Calculated properties

Formula & Space group & Functional & Remark & Result & expt. \\
\hline
K₂Se₂SnTe & P1̄, no. 2 & r2SCAN+rVV10 & - & computed minimum direct energy gap 1.75 eV; computed E_gap with SO coupling 1.43 eV & - \\
La2PdSe3 & Pnma & HSE06 hybrid DFT & - & computed minimum direct energy gap 0.77 eV; computed E_gap with SO coupling 0.76 eV & - \\
Br₈Na₂PuTl & P2/m, no. 10 & r2SCAN+rVV10 & - & computed minimum direct energy gap 0.11 eV; computed E_gap with SO coupling 0.00 eV & - \\
C₄H₃CuI₂N₂ & P2₁/c, no. 14 & HSE06 hybrid DFT & - & computed minimum direct energy gap 2.05 eV; computed E_gap with SO coupling 1.77 eV; computed lowest direct energy gap with spin–orbit effects 1.93 eV & - \\
Zn3MnS4 & Pmn21 & HSE06 hybrid DFT & - & computed minimum direct energy gap 3.41 eV & - \\
thulium(III) oxide (Tm₂O₃) & R3̄c, no. 167 & HSE06 hybrid DFT & 4f levels left out & computed minimum direct energy gap 6.21 eV & Tm2O3 (Ia-3): band gap 5.4 eV \\
CeCs₃Se₈Y₃ & R3̄m, no. 166 & HSE06 hybrid DFT & - & computed minimum direct energy gap 2.02 eV; computed E_gap with SO coupling 1.76 eV; computed lowest direct energy gap with spin–orbit effects 1.84 eV & - \\
ordered Hg₀.₅Cd₀.₂₅Zn₀.₂₅Se & I4̄2m, no. 121 & HSE06 hybrid DFT & - & computed minimum direct energy gap 0.78 eV & - \\
CrO₆Sr₂U & P2₁/c, no. 14 & HSE06 hybrid DFT & - & computed minimum direct energy gap 3.85 eV & - \\
Au2SeS & Cm & HSE06 hybrid DFT & - & computed minimum direct energy gap 1.63 eV; computed E_gap with SO coupling 0.55 eV; computed lowest direct energy gap with spin–orbit effects 1.57 eV & - \\
Cs₅I₆Tl & C2/m, no. 12 & r2SCAN+rVV10 & - & computed minimum direct energy gap 4.36 eV; computed E_gap with SO coupling 3.81 eV & - \\
AgCl₈Na₂Sb & P2/m, no. 10 & HSE06 hybrid DFT & - & computed minimum direct energy gap 1.30 eV; computed E_gap with SO coupling 0.90 eV; computed lowest direct energy gap with spin–orbit effects 1.29 eV & - \\